Simulation summary

r2SCAN+U predicts that MnV3(PO4)6 (P1) has a B/G ratio of 1.36, a longitudinal sound velocity of 6.54 km/s, a shear sound velocity of 3.98 km/s, a v_m of 4.40 km/s, a θ_Debye of 566 K and a minimum lattice contribution to the thermal conductivity of 1.5 W/m-K.

r²SCAN gives ZnGaON (Pca21) a B/G ratio of 2.32, a longitudinal sound velocity of 6.73 km/s, a shear sound velocity of 3.52 km/s, a v_m of 3.94 km/s, a θ_Debye of 518 K and a minimum lattice contribution to the thermal conductivity of 1.5 W/m-K.

r²SCAN predicts that Ti3Fe8Pt (P3m1) (remark: metallic, and in good metals electrons carry most of the heat) has a B/G ratio of 1.96, a longitudinal sound velocity of 5.60 km/s, a shear sound velocity of 3.09 km/s, a v_m of 3.44 km/s, a θ_Debye of 434 K and a minimum lattice contribution to the thermal conductivity of 1.2 W/m-K.

r²SCAN gives La2PtSn3 (Cm) (remark: metallic, and in good metals electrons carry most of the heat) a B/G ratio of 2.62, a longitudinal sound velocity of 3.59 km/s, a shear sound velocity of 1.81 km/s, a v_m of 2.03 km/s, a θ_Debye of 202 K and a minimum lattice contribution to the thermal conductivity of 0.45 W/m-K.

r²SCAN gives orthorhombic Ni6InSb (Pmm2, no. 25) (remark: metallic, and in good metals electrons carry most of the heat) a B/G ratio of 2.94, a longitudinal sound velocity of 5.22 km/s, a shear sound velocity of 2.53 km/s, a v_m of 2.84 km/s, a θ_Debye of 364 K and a minimum lattice contribution to the thermal conductivity of 1.1 W/m-K.

r²SCAN gives Sc2Co6B (I4/mmm) (remark: metallic, and in good metals electrons carry most of the heat) a B/G ratio of 2.40, a longitudinal sound velocity of 5.87 km/s, a shear sound velocity of 3.04 km/s, a v_m of 3.40 km/s, a θ_Debye of 444 K and a minimum lattice contribution to the thermal conductivity of 1.3 W/m-K.

r²SCAN predicts that monoclinic YCo2Sn2 (P21/m, no. 11) (remark: metallic, and in good metals electrons carry most of the heat) has a B/G ratio of 3.33, a longitudinal sound velocity of 3.98 km/s, a shear sound velocity of 1.84 km/s, a v_m of 2.07 km/s, a θ_Debye of 230 K and a minimum lattice contribution to the thermal conductivity of 0.59 W/m-K.

r²SCAN predicts that tetragonal YZrMn4Ge4 (P4/mmm, no. 123) (remark: metallic, and in good metals electrons carry most of the heat) has a B/G ratio of 1.89, a longitudinal sound velocity of 4.87 km/s, a shear sound velocity of 2.71 km/s, a v_m of 3.02 km/s, a θ_Debye of 348 K and a minimum lattice contribution to the thermal conductivity of 0.86 W/m-K.

r²SCAN predicts that Bi6MgO7(PO4)2 (C2) has a B/G ratio of 1.92, a longitudinal sound velocity of 3.48 km/s, a shear sound velocity of 1.93 km/s, a v_m of 2.15 km/s, a θ_Debye of 263 K and a minimum lattice contribution to the thermal conductivity of 0.69 W/m-K.

r2SCAN+rVV10 gives C14H20CoN18S2 (P-1) a B/G ratio of 2.14, a longitudinal sound velocity of 3.70 km/s, a shear sound velocity of 1.99 km/s, a v_m of 2.22 km/s, a θ_Debye of 304 K and a minimum lattice contribution to the thermal conductivity of 0.90 W/m-K.

r²SCAN gives orthorhombic Mo2N (Pbcn, no. 60) (remark: metallic, and in good metals electrons carry most of the heat) a B/G ratio of 2.52, a longitudinal sound velocity of 7.09 km/s, a shear sound velocity of 3.61 km/s, a v_m of 4.05 km/s, a θ_Debye of 524 K and a minimum lattice contribution to the thermal conductivity of 1.5 W/m-K.

r²SCAN gives Y2NiS (Cmcm) (remark: metallic, and in good metals electrons carry most of the heat) a B/G ratio of 1.96, a longitudinal sound velocity of 5.24 km/s, a shear sound velocity of 2.89 km/s, a v_m of 3.22 km/s, a θ_Debye of 348 K and a minimum lattice contribution to the thermal conductivity of 0.81 W/m-K.

r²SCAN predicts that CaBiF6 (R-3) has a B/G ratio of 0.69, a longitudinal sound velocity of 2.15 km/s, a shear sound velocity of 1.51 km/s, a v_m of 1.64 km/s, a θ_Debye of 188 K and a minimum lattice contribution to the thermal conductivity of 0.42 W/m-K.

r²SCAN predicts that hexagonal CaCuP (P-6m2, no. 187) (remark: metallic, and in good metals electrons carry most of the heat) has a B/G ratio of 1.56, a longitudinal sound velocity of 6.10 km/s, a shear sound velocity of 3.59 km/s, a v_m of 3.98 km/s, a θ_Debye of 448 K and a minimum lattice contribution to the thermal conductivity of 1.1 W/m-K.

r²SCAN predicts that rhombohedral V2PtC (R-3m, no. 166) (remark: metallic, and in good metals electrons carry most of the heat) has a B/G ratio of 2.01, a longitudinal sound velocity of 6.25 km/s, a shear sound velocity of 3.41 km/s, a v_m of 3.81 km/s, a θ_Debye of 499 K and a minimum lattice contribution to the thermal conductivity of 1.4 W/m-K.

r²SCAN gives monoclinic MnCu6Zn (C2/m, no. 12) (remark: metallic, and in good metals electrons carry most of the heat) a B/G ratio of 2.52, a longitudinal sound velocity of 5.04 km/s, a shear sound velocity of 2.57 km/s, a v_m of 2.87 km/s, a θ_Debye of 373 K and a minimum lattice contribution to the thermal conductivity of 1.1 W/m-K.

r²SCAN predicts that hexagonal Y3FeAlS7 (P63, no. 173) has a B/G ratio of 1.93, a longitudinal sound velocity of 5.37 km/s, a shear sound velocity of 2.97 km/s, a v_m of 3.31 km/s, a θ_Debye of 360 K and a minimum lattice contribution to the thermal conductivity of 0.84 W/m-K.

r2SCAN+rVV10 gives Rb3KAu2As2 (Pm) a B/G ratio of 2.33, a longitudinal sound velocity of 2.55 km/s, a shear sound velocity of 1.33 km/s, a v_m of 1.49 km/s, a θ_Debye of 141 K and a minimum lattice contribution to the thermal conductivity of 0.29 W/m-K.

r²SCAN gives monoclinic Cs3Sb2(NO3)3F6 (C2/c, no. 15) a B/G ratio of 2.39, a longitudinal sound velocity of 2.53 km/s, a shear sound velocity of 1.31 km/s, a v_m of 1.47 km/s, a θ_Debye of 166 K and a minimum lattice contribution to the thermal conductivity of 0.42 W/m-K.

r²SCAN predicts that tetragonal Sc3PtGa2 (P4/mmm, no. 123) (remark: metallic, and in good metals electrons carry most of the heat) has a B/G ratio of 2.22, a longitudinal sound velocity of 4.76 km/s, a shear sound velocity of 2.53 km/s, a v_m of 2.82 km/s, a θ_Debye of 319 K and a minimum lattice contribution to the thermal conductivity of 0.78 W/m-K.

r²SCAN predicts that trigonal BaPt2O6 (P-31m, no. 162) (remark: metallic, and in good metals electrons carry most of the heat) has a B/G ratio of 2.85, a longitudinal sound velocity of 4.34 km/s, a shear sound velocity of 2.12 km/s, a v_m of 2.39 km/s, a θ_Debye of 286 K and a minimum lattice contribution to the thermal conductivity of 0.77 W/m-K.

r²SCAN predicts that Rh3Cu5 (R-3m) (remark: metallic, and in good metals electrons carry most of the heat) has a B/G ratio of 2.73, a longitudinal sound velocity of 5.31 km/s, a shear sound velocity of 2.63 km/s, a v_m of 2.95 km/s, a θ_Debye of 378 K and a minimum lattice contribution to the thermal conductivity of 1.1 W/m-K.

r²SCAN predicts that orthorhombic La2BiCuS5 (Pnma, no. 62) has a B/G ratio of 2.13, a longitudinal sound velocity of 4.59 km/s, a shear sound velocity of 2.47 km/s, a v_m of 2.75 km/s, a θ_Debye of 289 K and a minimum lattice contribution to the thermal conductivity of 0.66 W/m-K.

r²SCAN gives tetragonal Ba2SrAl (P4/mmm, no. 123) (remark: metallic, and in good metals electrons carry most of the heat) a B/G ratio of 1.48, a longitudinal sound velocity of 2.84 km/s, a shear sound velocity of 1.70 km/s, a v_m of 1.88 km/s, a θ_Debye of 154 K and a minimum lattice contribution to the thermal conductivity of 0.26 W/m-K.